{"formula": "monoclinic SrNb2O6(010) on a rhombohedral PrAlO3(10-14) substrate", "xc": "r2SCAN+rVV10 with HSE06 band edges", "remark": "4f levels left out", "valence offset (film less substrate) [eV]": -0.69, "conduction offset (film less substrate) [eV]": -1.63}
{"formula": "BaAlIrO6", "sg": "P312", "xc": "r2SCAN", "magnetic moment [μB per atom]": 0.00}
{"formula": "Li4MgTeO6", "sg": "C2", "xc": "HSE06", "calculated least direct gap [eV]": 5.69, "calculated band gap with spin-orbit coupling [eV]": 5.39, "calculated least direct gap with spin-orbit coupling [eV]": 5.69}
{"formula": "CsSb(PO4)2 (0001) surface", "sg": "P-3", "case": "outermost layer a half layer of Cs, subsurface O", "xc": "r2SCAN", "outer atoms move out from slab middle (Cs) [Å]": -0.45}
{"formula": "K2NbI2Br4", "sg": "C2/m", "xc": "r2SCAN+rVV10", "mean Bader basin volume (K) [Å³]": 23.4, "mean Bader basin volume (Nb) [Å³]": 13.8, "mean Bader basin volume (I) [Å³]": 46.3, "mean Bader basin volume (Br) [Å³]": 38.0}
{"formula": "Gd5Ge3C", "sg": "P63/mcm", "xc": "r2SCAN", "magnetic moment [μB per atom]": 0.00}
{"formula": "film of AgMg(110) on C(001) (diamond type)", "xc": "r2SCAN+rVV10", "remark": "this method failed its lab check", "work of separation [J/m²]": 2.40, "work of adhesion (at most twice the metal's surface energy) [J/m²]": 2.18, "contact angle [degrees]": 0}
{"formula": "hexagonal Mn5Si3", "sg": "P63/mcm", "xc": "r2SCAN + SOC", "magnetic anisotropy constant [MJ/m³]": 0.46, "magnetic anisotropy energy [meV per magnetic atom]": 0.058, "magnetic anisotropy field [T]": 0.71, "magnetic hardness parameter": 0.47, "bound on the energy product [kJ/m³]": 511, "spin magnetisation [T]": 1.61}